First-principles data

crystal	space group	system	theory	RPBE molecular adsorption energy of N2 [eV]
Sc10Ge3Sb3(0001) surface	P-62m, hexagonal	-	RPBE	-2.68
Zr5MoN6	C2/m	(10-1) surface	RPBE	-0.64
RhW(001) surface	Pmma, orthorhombic	-	RPBE	-0.07